First-principles data

Crystal, Symmetry, Case, Method, Remark, Result, measured
HfHF3, R-3m, -, r2SCAN meta-GGA, without LO-TO splitting, highest phonon wavenumber at q = 0 (without LO–TO splitting) 1006 1/cm, -
silver tantalum sulfide AgTaS2, R3m, -, r2SCAN meta-GGA, -, mass per unit volume 8.08 g/cm3; energy above the convex hull of competing phases 64 meV/atom; cohesive energy per atom 5.03 eV per atom; electronic density of states at the Fermi level N(EF) 0.09 per eV per atom, -
ScRu2Sn intermetallic, Fm-3m, -, r2SCAN meta-GGA, -, net magnetic moment μ 0.00 μ_B/atom, -
GaAl2P3, I-4m2, -2% biaxial strain in the (100) plane, DFT-LDA, -, harmonic mean of the directional hole effective masses 0.312 mₑ; E_strained − E_unstrained 9.389 meV/atom; mean in-plane stress (negative in compression) -3.756 GPa, -
cassiterite (SnO2), -, Pnnm before geometry optimization, DFT (PBEsol), -, energy relative to the rutile phase 0.000 meV/atom, -
NaLi2CaF5, Pmm2, -, r2SCAN meta-GGA, -, V/N 11.6 A^3/atom, -
Mn4Co4SiP3, Pm, -, r2SCAN meta-GGA, -, highest magnetic moment on any atom 3.25 μ_B; saturation magnetisation μ_0M_s 1.14 T; absolute DOS spin polarization at EF 60 %; energy gain of the FM state over the most stable alternative spin configuration 26 meV per magnetic atom, -
WTeS, R3m, -, r2SCAN+D4, -, exfoliation energy 25.6 meV/Å², -
cubic BaF2, -, -, "HSE06's gap, shifted by Allen-Heine-Cardona theory (PBEsol) and a learned potential's expansion (of a structure that only it relaxed)", -, computed bandgap energy Eg at 300 K 7.69 eV, band gap = 10.6 eV
LuIrC2, Amm2, -, "a learned potential, quasi-harmonic to first order, on a structure that the potential relaxed and DFT didn't", -, "average linear thermal expansion coefficient at 300 K (machine-learning potential) 9.3 ×10⁻⁶ K⁻¹; mean Grüneisen constant at 300 K using a machine-learned force field 1.66; MLIP-predicted isochoric thermal pressure coefficient at 300 K 4.10 MPa/K; a-axis CTE at 300 K (MLIP) 23.9 ×10⁻⁶ K⁻¹; αb (300 K, MLIP) -2.4 ×10⁻⁶ K⁻¹; axial thermal expansivity (1/c)(dc/dT) at 300 K from an ML potential 6.5 ×10⁻⁶ K⁻¹", -
VIBr2, P-1, "double counting: following, kelvin: 600", "PBEsol+DMFT at 600 K, paramagnetic", -, largest PM-state long-lived site magnetic moment along one axis calculated with DMFT 2.1 μ_B; largest equal-time local moment along one axis in DMFT 2.38 μ_B, -
cubic antiperovskite K3BrO, -, cell parameters taken from K3AuO, HSE06@PBE, -, computed direct band gap 2.388 eV, -